Simulation summary

Ag3AlSn (P21/m) by r2SCAN meta-GGA → convex hull distance ΔE_hull 117 meV atom⁻¹, energy of cohesion 3.03 eV/atom, density of states at the Fermi level 0.32 per eV per atom, unrenormalized Sommerfeld coefficient γ0 3.75 mJ/(mol K²), crystallographic density Dx 8.37 g cm⁻³, E_form (SOC) 0.066 eV/atom
ZrTiGe (I4/mmm) by r2SCAN meta-GGA → convex hull distance ΔE_hull 6 meV atom⁻¹, energy of cohesion 5.58 eV/atom, density of states at the Fermi level 0.45 per eV per atom, unrenormalized Sommerfeld coefficient γ0 3.18 mJ/(mol K²), crystallographic density Dx 6.41 g cm⁻³
CaY3Rh4 (P4/mmm) by r2SCAN meta-GGA → convex hull distance ΔE_hull 5 meV atom⁻¹, energy of cohesion 5.28 eV/atom, density of states at the Fermi level 0.38 per eV per atom, unrenormalized Sommerfeld coefficient γ0 7.20 mJ/(mol K²), crystallographic density Dx 7.54 g cm⁻³
Ta3V2W4 (P-3m1) by r2SCAN meta-GGA → convex hull distance ΔE_hull 109 meV atom⁻¹, energy of cohesion 7.26 eV/atom, density of states at the Fermi level 0.88 per eV per atom, unrenormalized Sommerfeld coefficient γ0 18.63 mJ/(mol K²), crystallographic density Dx 15.97 g cm⁻³, E_form (SOC) -0.024 eV/atom
LaNiZr2N4 (Cmcm) by r2SCAN meta-GGA → convex hull distance ΔE_hull 0.0 meV atom⁻¹, energy of cohesion 6.39 eV/atom, density of states at the Fermi level 0.25 per eV per atom, unrenormalized Sommerfeld coefficient γ0 4.64 mJ/(mol K²), crystallographic density Dx 7.10 g cm⁻³
BaAu4Sn6 (P-6m2) by r2SCAN meta-GGA → convex hull distance ΔE_hull 112 meV atom⁻¹, energy of cohesion 3.44 eV/atom, density of states at the Fermi level 0.36 per eV per atom, unrenormalized Sommerfeld coefficient γ0 9.5 mJ/(mol K²), crystallographic density Dx 9.92 g cm⁻³, E_form (SOC) -0.235 eV/atom
Nb2MoSe4S2 (R3m) by r²SCAN+rVV10 → convex hull distance ΔE_hull 53 meV atom⁻¹, energy of cohesion 5.01 eV/atom, density of states at the Fermi level 0.06 per eV per atom, unrenormalized Sommerfeld coefficient γ0 1.17 mJ/(mol K²), crystallographic density Dx 5.85 g cm⁻³
Ti2As (I4/mmm) by r2SCAN meta-GGA → convex hull distance ΔE_hull 5 meV atom⁻¹, energy of cohesion 5.01 eV/atom, density of states at the Fermi level 0.60 per eV per atom, unrenormalized Sommerfeld coefficient γ0 4.26 mJ/(mol K²), crystallographic density Dx 5.94 g cm⁻³
Zr6Co2Au (Immm) by r2SCAN meta-GGA → convex hull distance ΔE_hull 69 meV atom⁻¹, energy of cohesion 5.46 eV/atom, density of states at the Fermi level 0.79 per eV per atom, unrenormalized Sommerfeld coefficient γ0 16.83 mJ/(mol K²), crystallographic density Dx 8.13 g cm⁻³, E_form (SOC) -0.252 eV/atom
Rb2Np2Se5 (Cmce) by r²SCAN+rVV10 → convex hull distance ΔE_hull 49 meV atom⁻¹, energy of cohesion 4.35 eV/atom, density of states at the Fermi level 0.18 per eV per atom, unrenormalized Sommerfeld coefficient γ0 3.87 mJ/(mol K²), crystallographic density Dx 6.61 g cm⁻³, E_form (SOC) -1.563 eV/atom
U2OsC2 (I4/mmm) by r2SCAN meta-GGA → convex hull distance ΔE_hull 0.0 meV atom⁻¹, energy of cohesion 7.14 eV/atom, density of states at the Fermi level 0.41 per eV per atom, unrenormalized Sommerfeld coefficient γ0 4.80 mJ/(mol K²), crystallographic density Dx 15.24 g cm⁻³, E_form (SOC) -0.375 eV/atom
In2GaBi (P2_1/m) by r²SCAN+rVV10 → convex hull distance ΔE_hull 101 meV atom⁻¹, energy of cohesion 2.64 eV/atom, density of states at the Fermi level 0.42 per eV per atom, unrenormalized Sommerfeld coefficient γ0 4.00 mJ/(mol K²), crystallographic density Dx 8.12 g cm⁻³, E_form (SOC) 0.079 eV/atom
TlAuPaTe4 (P2_1/m) by r²SCAN+rVV10 → convex hull distance ΔE_hull 32 meV atom⁻¹, energy of cohesion 3.85 eV/atom, density of states at the Fermi level 0.23 per eV per atom, unrenormalized Sommerfeld coefficient γ0 3.78 mJ/(mol K²), crystallographic density Dx 8.86 g cm⁻³, E_form (SOC) -0.552 eV/atom
Ba2Pt3 (Cmce) by r2SCAN meta-GGA → convex hull distance ΔE_hull 0.0 meV atom⁻¹, energy of cohesion 5.13 eV/atom, density of states at the Fermi level 0.26 per eV per atom, unrenormalized Sommerfeld coefficient γ0 3.10 mJ/(mol K²), crystallographic density Dx 11.31 g cm⁻³, E_form (SOC) -0.858 eV/atom
Hf4O (Fdd2) by r2SCAN meta-GGA → convex hull distance ΔE_hull 11 meV atom⁻¹, energy of cohesion 6.83 eV/atom, density of states at the Fermi level 0.42 per eV per atom, unrenormalized Sommerfeld coefficient γ0 4.90 mJ/(mol K²), crystallographic density Dx 13.28 g cm⁻³, E_form (SOC) -1.173 eV/atom
Y2NiPtBi2 (Pm) by r2SCAN meta-GGA → convex hull distance ΔE_hull 11 meV atom⁻¹, energy of cohesion 4.81 eV/atom, density of states at the Fermi level 0.004 per eV per atom, unrenormalized Sommerfeld coefficient γ0 0.06 mJ/(mol K²), crystallographic density Dx 9.87 g cm⁻³, E_form (SOC) -0.900 eV/atom
TiCu6Zn5 (Cmmm) by r2SCAN meta-GGA → convex hull distance ΔE_hull 42 meV atom⁻¹, energy of cohesion 3.05 eV/atom, density of states at the Fermi level 0.30 per eV per atom, unrenormalized Sommerfeld coefficient γ0 8.4 mJ/(mol K²), crystallographic density Dx 8.22 g cm⁻³
MgZrRh (Pnma) by r2SCAN meta-GGA → convex hull distance ΔE_hull 34 meV atom⁻¹, energy of cohesion 4.83 eV/atom, density of states at the Fermi level 0.66 per eV per atom, unrenormalized Sommerfeld coefficient γ0 4.65 mJ/(mol K²), crystallographic density Dx 6.54 g cm⁻³
BaIrSi (Cmce) by r2SCAN meta-GGA → convex hull distance ΔE_hull 0.0 meV atom⁻¹, energy of cohesion 5.45 eV/atom, density of states at the Fermi level 0.36 per eV per atom, unrenormalized Sommerfeld coefficient γ0 2.52 mJ/(mol K²), crystallographic density Dx 7.51 g cm⁻³, E_form (SOC) -0.831 eV/atom
Sr6MgAu (Amm2) by r2SCAN meta-GGA → convex hull distance ΔE_hull 67 meV atom⁻¹, energy of cohesion 2.17 eV/atom, density of states at the Fermi level 0.87 per eV per atom, unrenormalized Sommerfeld coefficient γ0 16.40 mJ/(mol K²), crystallographic density Dx 3.35 g cm⁻³, E_form (SOC) -0.182 eV/atom
Mo2CoPt (Pmmm) by r2SCAN meta-GGA → convex hull distance ΔE_hull 65 meV atom⁻¹, energy of cohesion 5.53 eV/atom, density of states at the Fermi level 0.47 per eV per atom, unrenormalized Sommerfeld coefficient γ0 4.44 mJ/(mol K²), crystallographic density Dx 13.01 g cm⁻³, E_form (SOC) -0.109 eV/atom
Pd3AuSn (C2/c) by r2SCAN meta-GGA → convex hull distance ΔE_hull 43 meV atom⁻¹, energy of cohesion 4.15 eV/atom, density of states at the Fermi level 0.38 per eV per atom, unrenormalized Sommerfeld coefficient γ0 4.45 mJ/(mol K²), crystallographic density Dx 12.85 g cm⁻³, E_form (SOC) -0.356 eV/atom
La3Pd4Ga2 (C2/m) by r2SCAN meta-GGA → convex hull distance ΔE_hull 41 meV atom⁻¹, energy of cohesion 4.61 eV/atom, density of states at the Fermi level 0.59 per eV per atom, unrenormalized Sommerfeld coefficient γ0 12.51 mJ/(mol K²), crystallographic density Dx 8.15 g cm⁻³
Li4Zn2GeSi (P-6m2) by r2SCAN meta-GGA → convex hull distance ΔE_hull 0.0 meV atom⁻¹, energy of cohesion 2.58 eV/atom, density of states at the Fermi level 0.08 per eV per atom, unrenormalized Sommerfeld coefficient γ0 1.60 mJ/(mol K²), crystallographic density Dx 3.39 g cm⁻³